First-principles data

| Compound | Space group | Case | Theory | Remark | Result | lab value |
|---|---|---|---|---|---|---|
| defect pyrochlore TlNbO$_3$ | - | - | r2SCANh | - | theoretical bandgap energy 1.08 eV | - |
| TeO$_2$/TiNBr bilayer | - | - | r2SCAN+rVV10 with HSE06 band edges | - | band offset CBM(top layer) − CBM(bottom layer) 2.40 eV | - |
| CsRb2CeI8 | P2/m | - | r2SCAN+rVV10 | - | V$_{zz}$ at the Cs nucleus -1.91 ×10²¹ V/m²; Cs-site field-gradient asymmetry parameter 0.84; absolute value of the nuclear quadrupole coupling constant of cesium 0.159 MHz; highest-frequency Cs NQR line 0.031 MHz; V$_{zz}$ at the Rb nucleus -1.92 ×10²¹ V/m²; Rb-site field-gradient asymmetry parameter 0.56 | - |
| CsBiHgBr$_6$ | #149 | - | r2SCAN+rVV10 | - | V$_{zz}$ at the Cs nucleus -3.25 ×10²¹ V/m²; Cs-site field-gradient asymmetry parameter 0.00; absolute value of the nuclear quadrupole coupling constant of cesium 0.270 MHz; highest-frequency Cs NQR line 0.058 MHz; V$_{zz}$ at the Bi nucleus -1.00 ×10²¹ V/m²; Bi-site field-gradient asymmetry parameter 0.00 | - |
| Cu$_2$S | #4 | - | hybrid DFT (HSE06) | - | theoretical bandgap energy 0.69 eV | Cu2S (phase not stated): band gap = 1.2 eV |
| P-3m1 Hf2N2S(01-11) on I41/amd ThCl4(101) | - | - | r2SCAN+rVV10 | - | work of interfacial separation 0.813 J/m^2; shortest nearest-neighbor distance across the interface 2.30 Å; interface dipole -0.256 eV | - |
| SrAg2GaSi | I4mm | - | SevenNet-0 (machine-learned potential) | - | bulk modulus K 57 GPa | - |
| Cs$_2$TlCeSe$_4$ | #10 | - | hybrid DFT (HSE06) | - | theoretical smallest direct band-gap energy E$_g$,dir 0.66 eV | - |
| Sc$_5$Ge$_3$ | #193 | - | DFT (r2SCAN) | - | density of states at the Fermi level 0.55 per eV per atom | - |
| PuMnAl$_2$ | #63 | - | r2SCAN, Reuss's bound at 300 K | - | r2SCAN Reuss-averaged bulk modulus at 300 K 55.9 GPa | - |
| CrNi14Al | P4/mmm | - | DFT (r2SCAN) | - | V$_{zz}$ at the Cr nucleus -0.24 ×10²¹ V/m²; Cr-site field-gradient asymmetry parameter 0.00; absolute value of the nuclear quadrupole coupling constant of chromium 0.882 MHz; highest-frequency Cr NQR line 0.441 MHz; V$_{zz}$ at the Al nucleus -0.03 ×10²¹ V/m² | - |
| MoIrGa | #216 | - | r2SCAN+rVV10 | - | bulk modulus K 221 GPa | - |
| TaNb$_4$Zn | #123 | - | DFT (r2SCAN) | - | unscreened Drude ħω_p 5.45 eV; smallest principal Drude plasma energy ħω_p 4.17 eV; lowest plasmon frequency 20.03 eV; localised surface plasmon Q factor (−ε$_1$/ε$_2$) for 633 nm light 0.25; α$_s$ (opaque sample) 34 %; visible transmittance T$_{vis}$ at a film thickness of 10 nm 19 % | - |
| CrH6K2Rb | No. 225 | - | DFT (r2SCAN) | - | theoretical smallest direct band-gap energy E$_g$,dir 3.14 eV | - |
| La3CoWO6S3 | P63/m, No. 176 | vacancy on the S sublattice (V(S)) | r2SCAN with HSE06 band edges | further charges may be stable | charge-state transition level (2+/+) referenced to the VBM 0.34 eV; charge-state transition level (2+/+) under the CBM 1.64 eV; charge-state transition level (+/0) referenced to the VBM 1.08 eV; charge-state transition level (+/0) under the CBM 0.90 eV | - |
| Ba$_2$SbO$_2$Se$_2$ | #139 | - | DFT (r2SCAN) | - | Sb–O nearest-neighbor distance 2.23 Å; Sb–Se nearest-neighbor distance 2.74 Å; Ba–O nearest-neighbor distance 2.99 Å | - |